Computed values

crystal & symmetry & theory & result \\
\hline
tetragonal Ge4 In1 La2 Rh3 & P-4m2 & r2SCAN & worst-axis ρ_0λ 32.6 ×10⁻¹⁶ Ω m² \\
tetragonal Al3 Cu1 Y4 & P4/mmm & r2SCAN & worst-axis ρ_0λ 24.3 ×10⁻¹⁶ Ω m² \\
monoclinic Au4 Cu5 Zn1 & C2/m & r2SCAN & worst-axis ρ_0λ 10.1 ×10⁻¹⁶ Ω m² \\
tetragonal Ba2 Ir3 Pt1 Sb4 & P-4m2 & r2SCAN & worst-axis ρ_0λ 69.1 ×10⁻¹⁶ Ω m² \\
tetragonal B1 Ca1 N1 Pd1 & P4/nmm & r2SCAN & worst-axis ρ_0λ 217 ×10⁻¹⁶ Ω m² \\
FePt2Ag & R-3m & r2SCAN & worst-axis ρ_0λ 15.2 ×10⁻¹⁶ Ω m²; charge-current spin polarization P_j 19 % \\
monoclinic As1 Fe5 & C2/m & r2SCAN & worst-axis ρ_0λ 15.7 ×10⁻¹⁶ Ω m²; charge-current spin polarization P_j 71 % \\
tetragonal Mg1 Rh3 Sc4 & P4/mmm & r2SCAN & worst-axis ρ_0λ 13.9 ×10⁻¹⁶ Ω m² \\
Ba2PdAu & P4/mmm & r2SCAN & worst-axis ρ_0λ 24.3 ×10⁻¹⁶ Ω m² \\
orthorhombic Ga1 Ni1 Zn1 & Pmmm & r2SCAN & worst-axis ρ_0λ 12.5 ×10⁻¹⁶ Ω m² \\
orthorhombic Ir1 O4 Ru1 & Cmmm & r2SCAN & worst-axis ρ_0λ 31.1 ×10⁻¹⁶ Ω m² \\
HP-LaPdSn & - & r2SCAN & worst-axis ρ_0λ 75.5 ×10⁻¹⁶ Ω m² \\
trigonal Mn2 Ni1 Sb6 & P-31m & r2SCAN & worst-axis ρ_0λ 34.0 ×10⁻¹⁶ Ω m² \\
paramontroseite VO2 & Pnma & r²SCAN+U & worst-axis ρ_0λ 765 ×10⁻¹⁶ Ω m²; charge-current spin polarization P_j 100 % \\
orthorhombic La4 P3 S1 & Cmmm & r²SCAN+rVV10 & worst-axis ρ_0λ 30.3 ×10⁻¹⁶ Ω m² \\
tetragonal Cu2 K1 Se2 & I4/mmm & r2SCAN & worst-axis ρ_0λ 102 ×10⁻¹⁶ Ω m² \\
monoclinic As2 Ge1 La6 Te3 & C2/m & r²SCAN+rVV10 & worst-axis ρ_0λ 31.2 ×10⁻¹⁶ Ω m² \\
orthorhombic Ag5 Al2 Sr1 & Immm & r2SCAN & worst-axis ρ_0λ 19.3 ×10⁻¹⁶ Ω m² \\
trigonal Ba3 O9 Re1 Tm2 & P-3m1 & r2SCAN & worst-axis ρ_0λ 560 ×10⁻¹⁶ Ω m²; charge-current spin polarization P_j 100 % \\
monoclinic Co2 Pt1 Zr8 & C2/m & r2SCAN & worst-axis ρ_0λ 26.5 ×10⁻¹⁶ Ω m² \\
rhombohedral Mg5 Rh2 & R-3m & r2SCAN & worst-axis ρ_0λ 20.6 ×10⁻¹⁶ Ω m² \\
Zr4CuC2 & Cmcm & r2SCAN & worst-axis ρ_0λ 33.7 ×10⁻¹⁶ Ω m² \\
tetragonal Ba1 Cu4 Si2 & I4/mcm & r2SCAN & worst-axis ρ_0λ 17.0 ×10⁻¹⁶ Ω m² \\
Y3RhPt2Zn3 & P-62m & r2SCAN & worst-axis ρ_0λ 22.7 ×10⁻¹⁶ Ω m² \\